LDA run on trigonal LiSTl [P3m1] finished: calculated smallest direct gap = 1.710 eV
r2SCAN+rVV10 run on orthorhombic AsCaSbSrZn [Cmc2₁], 600 K finished: median free path (heat carriers) = 8.4 nm, median speed (heat carriers) = 1.9 km/s, median lifetime (heat carriers) = 4.4 ps
r²SCAN run on cubic InMgZn₄ [F4̄3m] finished: field gradient Vzz (Mg) = 0.00 ×10²¹ V/m², field gradient Vzz (Zn) = -2.29 ×10²¹ V/m², field gradient's asymmetry (Zn) = 0.00, quadrupole coupling size (Zn) = 6.77 MHz, highest NQR line (Zn) = 2.03 MHz, field gradient Vzz (In) = 0.00 ×10²¹ V/m²
HSE06 run on hexagonal tantalum diarsenide [P6₂22], P = 10 GPa finished: lowest optical phonon at the zone centre (negative if imaginary) = 84.04 cm⁻¹